Simulation summary

compound; symmetry; case; theory; result; expt.
CaPtSi; P4/nmm; -; PBEsol; wavenumber of the lowest-lying optical phonon at the Brillouin zone centre (negative if imaginary) 61.15 cm⁻¹; -
antiferrodistortive TiSrO3; -; -1% axial strain in the [100] direction; PBEsol; "wavenumber of the lowest-lying optical phonon at the Brillouin zone centre (negative if imaginary) -82.94 cm⁻¹; average ε∞ 6.322; mean long-wavelength refractive index 2.514"; "unstrained TiSrO3 (Pm-3m): electronic permittivity = 6.1 (from refractive index squared); unstrained TiSrO3 (cubic perovskite, Pm-3m): refractive index = 2.38 (at 633 nm, 298 K)"
Zn3Pt2Sc; P6/mmm; (0001) biaxial strain, ε = -0.5%; r2SCAN; wavenumber of the lowest-lying optical phonon at the Brillouin zone centre (negative if imaginary) 42.79 cm⁻¹; -
Ag2CdSiTe4; I-42m; -; PBEsol; wavenumber of the lowest-lying optical phonon at the Brillouin zone centre (negative if imaginary) 27.76 cm⁻¹; -